Computed values

Crystal  Symmetry  System  Functional  Mean surface energy [J/m²]  Mean tensile surface stress averaged over directions [N/m]
CaZnGe  P63/mmc  (10-10) surface, ending in 2 Ca over ZnGe and, on the other side, ending in ZnGe over ZnGe  r²SCAN  1.27  1.1